Computed values

monoclinic GdCu8Mg3Si4PTe3Se12 (space group Pm, #6) was studied in r²SCAN (remark: the magnetic order is undecided), where its net moment equals 7.00 μB/formula unit.

triclinic NiPdS3 (space group P-1, #2) was studied in r2SCAN+rVV10, where its total magnetic moment equals 0.00 μB per formula unit.

monoclinic Cu3FeRh4O9 (space group C2/m, #12) was studied in r2SCAN+U (remark: the magnetic order is undecided), where its total spin moment equals 5.00 μB per formula unit.

Within r²SCAN, rhombohedral Fe6CN (space group R-3, #148) is found to have a magnetic moment of 14.37 μB per formula unit.

monoclinic GdMnCl6 (space group C2, #5) was studied in r2SCAN+U+rVV10, where its magnetic moment equals 3.00 μB/formula unit.

tetragonal Rb2MgBiBr (space group P4/nmm, #129) was studied in rev-vdW-DF2, where its magnetic moment equals 0.00 μB per formula unit.

tetragonal CrFe2Ru (space group I-4m2, #119) was studied in PBEsol (remark: doubtful), where its net magnetic moment equals 0.22 μB per formula unit.

Within r2SCAN+rVV10, trigonal CoAg (space group P-3m1, #164) (remark: another spin order may be lower) is found to have a magnetic moment of 1.88 μB/formula unit.

Within r²SCAN, orthorhombic LuPt2Si2 (space group Fmmm, #69) is found to have a total spin moment per formula unit of 0.00 μB.

cubic MgCr2Te4 (space group Fd-3m, #227) was studied in r²SCAN, where its total spin moment equals 6.00 μB per formula unit.

Cs2KLuCl6 (space group Fm-3m) was studied in r2SCAN+rVV10, where its total spin moment equals 0.00 μB per formula unit.

monoclinic CuNiSe4 (space group P2_1/c, #14) was studied in r²SCAN, where its total spin moment equals 0.00 μB/formula unit.

tetragonal ThTiAsH (space group P4/nmm, #129) was studied in r²SCAN, where its magnetic moment per formula unit equals 0.00 μB.

trigonal MgZn2N2 (space group P-3m1, #164) was studied in HSE06, where its total magnetic moment per formula unit equals 0.00 μB.

triclinic Tl2MnF8 (space group P-1, #2) was studied in r2SCAN+U, where its net magnetic moment equals 0.00 μB per formula unit.

Within r²SCAN, orthorhombic Li2AgNbO4 (space group Cmcm, #63) is found to have a magnetic moment of 0.00 μB/formula unit.

Within r²SCAN, CuV2O4 (space group P-1) (remark: another spin order may be lower) is found to have a net moment of 3.00 μB/formula unit.

ytterbium gallium garnet (Yb3Ga5O12) was studied in HSE06+D3 (remark: the magnetic order is undecided), where its total spin moment equals 0.00 μB per formula unit.

trigonal ScCrTeO6 (space group P-31c, #163) was studied in r²SCAN, where its magnetic moment equals 0.00 μB/formula unit.

Within r²SCAN, tetragonal Mo8Mn (space group I4/mmm, #139) is found to have a magnetic moment of 0.00 μB/formula unit.

Within HSE06, Sr10O(PO4)6 (space group P3) is found to have a total magnetization per formula unit of 0.00 μ_B.

orthorhombic Mn2HgS2Te (space group Imm2, #44) was studied in r²SCAN (remark: not the ground state), where its total spin moment per formula unit equals 10.00 μB.

monoclinic Ba2Mg2CoF10 (space group C2/m, #12) was studied in r²SCAN, where its magnetic moment per formula unit equals 0.00 μB.

rhombohedral NiFe (space group R-3m, #166) was studied in PBEsol, where its net magnetic moment equals 3.08 μB/formula unit.

YCuSb (space group P63/mmc) was studied in r²SCAN, where its total spin moment per formula unit equals 0.00 μB.

Within PBE+rVV10L, L12 Fe3Ge is found to have a total magnetic moment of 6.28 μB/formula unit.

Within r2SCAN+U+rVV10, Fe5O3Cl9 (space group Amm2) is found to have a net magnetic moment of 0.00 μB/formula unit.

tetragonal Sc12In3Ga (space group P4/mmm, #123) was studied in r²SCAN, where its total spin moment per formula unit equals 7.55 μB.

Within r²SCAN, monoclinic LaP2O2N3 (space group P2_1/c, #14) is found to have a total magnetic moment of 0.00 μB/formula unit.

monoclinic NaMnF4 (space group C2/m, #12) was studied in HSE06, where its magnetic moment equals 4.00 μB per formula unit.

Within r²SCAN, Nb4Rh17Te4 (space group C222) is found to have a magnetic moment of 0.00 μB per formula unit.

Within r2SCAN+rVV10, chalcopyrite CdSnP2 (space group I-42d, #122) is found to have a total magnetic moment of 0.00 μB/formula unit.